Formula & Symmetry & Theory & Result \\
\hline
RbCuRu$_{2}$O$_{8}$ & R$\bar{3}$ & r2SCAN & saturation magnetic polarisation J$_{s}$ 0.13 T; spin polarisation at the Fermi level 100 % \\
Ba$_{6}$NiCu & P$\bar{3}$1c & r2SCAN & saturation magnetic polarisation J$_{s}$ 0.013 T; spin polarisation at the Fermi level 1 % \\
MnRhIrO$_{6}$ & P$\bar{3}$1c & r2SCAN+U & saturation magnetic polarisation J$_{s}$ 0.12 T; spin polarisation at the Fermi level 100 % \\
Ta$_{3}$VMoSe$_{10}$ & R3m & r2SCAN+rVV10 & saturation magnetic polarisation J$_{s}$ 0.11 T; spin polarisation at the Fermi level -22 % \\
K4La3PuS8 & R-3m & r2SCAN+rVV10 & saturation magnetic polarisation J$_{s}$ 0.13 T \\
UVSe$_{3}$ & Pnma & r2SCAN & saturation magnetic polarisation J$_{s}$ 0.52 T \\
Ag5CuBr8 & I-4 & r2SCAN+rVV10 & saturation magnetic polarisation J$_{s}$ 0.054 T; spin polarisation at the Fermi level -26 % \\
K$_{5}$PuO$_{6}$ & C2/m & r2SCAN+U & saturation magnetic polarisation J$_{s}$ 0.055 T \\